Simulation summary

Task: estimate the r²SCAN result for Ce3ZnAlS7 (P63).
Answer: total magnetic moment per atom 0.25 μ_B/atom

Task: estimate the r²SCAN+U result for SrZnNiF6 (#163).
Answer: total magnetic moment per atom 0.22 μ_B/atom